Formula & Symmetry & Case & Functional & Remark & Result \\
\hline
B-Ta2O5 & - & Cu_i defect & DD-RSH-CAM & further charges may be stable & zero-phonon transition energy for hole capture by the q = +1 defect 4.23 eV; structural relaxation energy after a defect of charge +1 captures a hole 1.36 eV; average phonon energy for hole capture in charge state +1 54 meV; classical barrier height Eb for nonradiative h⁺ capture at q = +1 1.51 eV; peak photon energy emitted if hole capture by the +1 charge state is radiative 2.87 eV; spectral width of the emission at T = 300 K (h⁺ capture, initial q = +1) 0.72 eV \\
BiSiTe3 & R-3 & V_Te defect & r2SCAN+rVV10 with HSE06 band edges & further charges may be stable & zero-phonon line (ZPL) for electron capture at q = +2 0.94 eV; Franck-Condon shift dFC for capture of an electron by a center of charge +2 0.77 eV; mean phonon energy ħω for electron capture at q = +2 10 meV; HR factor S, lower limit (e⁻ capture, charge state +2) 79.2; classical electron capture barrier ΔEb (initial charge +2) 0.01 eV \\
brannerite-type MgV2O6 & C2/m & F on O's site, site 4i at 0.35 0 0.89 & r2SCAN with HSE06 band edges & - & zero-phonon transition energy for hole capture by the q = 0 defect 2.64 eV; structural relaxation energy after a defect of charge 0 captures a hole 0.49 eV; average phonon energy for hole capture in charge state 0 95 meV; lower limit on the Huang–Rhys factor for hole capture by a center of charge 0 5.1; classical barrier height Eb for nonradiative h⁺ capture at q = 0 2.36 eV; peak photon energy emitted if hole capture by the 0 charge state is radiative 2.15 eV \\
BaSnSi3O9 & P-6c2 & K on Ba's site & r2SCAN with HSE06 band edges & further charges may be stable & zero-phonon line (ZPL) for electron capture at q = 0 4.41 eV; Franck-Condon shift dFC for capture of an electron by a center of charge 0 1.32 eV; mean phonon energy ħω for electron capture at q = 0 75 meV; HR factor S, lower limit (e⁻ capture, charge state 0) 17.6; classical electron capture barrier ΔEb (initial charge 0) 1.81 eV; emission peak energy for radiative electron capture in charge state 0 3.09 eV \\
Hg2P2O7·2H2O & P-1 & Li_Hg defect, 2i site at (0.19, 0.23, 0.02) & r2SCAN with HSE06 band edges & further charges may be stable & zero-phonon line (ZPL) for electron capture at q = 0 2.40 eV; Franck-Condon shift dFC for capture of an electron by a center of charge 0 1.33 eV; mean phonon energy ħω for electron capture at q = 0 74 meV; classical electron capture barrier ΔEb (initial charge 0) 0.21 eV; emission peak energy for radiative electron capture in charge state 0 1.07 eV; emission linewidth at 300 K for electron capture by the 0 charge state 0.78 eV \\
Cu2MgSiS4 & Pmn21 & Er on Cu's site & r2SCAN with HSE06 band edges & - & zero-phonon transition energy for hole capture by the q = 0 defect 1.56 eV; structural relaxation energy after a defect of charge 0 captures a hole 0.69 eV; average phonon energy for hole capture in charge state 0 26 meV; classical barrier height Eb for nonradiative h⁺ capture at q = 0 0.28 eV; peak photon energy emitted if hole capture by the 0 charge state is radiative 0.88 eV; spectral width of the emission at T = 300 K (h⁺ capture, initial q = 0) 0.46 eV \\
hafnon (HfSiO4) & - & Cl_O defect & r2SCAN with HSE06 band edges & - & zero-phonon transition energy for hole capture by the q = -1 defect 4.76 eV; structural relaxation energy after a defect of charge -1 captures a hole 1.69 eV; average phonon energy for hole capture in charge state -1 82 meV; lower limit on the Huang–Rhys factor for hole capture by a center of charge -1 20.5; classical barrier height Eb for nonradiative h⁺ capture at q = -1 1.40 eV; peak photon energy emitted if hole capture by the -1 charge state is radiative 3.07 eV \\
ThNI & P4/nmm & Th_i defect & r2SCAN+rVV10 with HSE06 band edges & - & zero-phonon line (ZPL) for electron capture at q = +3 1.87 eV; Franck-Condon shift dFC for capture of an electron by a center of charge +3 0.44 eV; mean phonon energy ħω for electron capture at q = +3 20 meV; classical electron capture barrier ΔEb (initial charge +3) 1.15 eV; emission peak energy for radiative electron capture in charge state +3 1.43 eV; emission linewidth at 300 K for electron capture by the +3 charge state 0.37 eV \\